DFT results

According to revTPSS, CaIrO3 (#63) has a cell volume of 226.4 Å³, a number of atoms in the cell of 20 and a volume per atom of 11.32 Å³. At the r²SCAN level, YZnGaO4 (#15) shows a cell volume of 686.6 Å³, a number of atoms in the cell of 56 and a volume per atom of 12.26 Å³. At the SG4 level, Mg3Au4Al (#139) shows a cell volume (16 atoms) of 268.8 Å³ and a volume per atom of 16.80 Å³. At the r²SCAN level, Be2B2O5 (#36) shows a cell volume of 256.7 Å³ and a number of formula units Z of 4.